Calculated properties

1. orthorhombic LiZnCl3 (Cmc2_1): the RPA on parting layers (on PBEsol's orbitals, with r2SCAN+rVV10's spacing and relaxation) exfoliation energy in the random phase approximation 9.2 meV/Å^2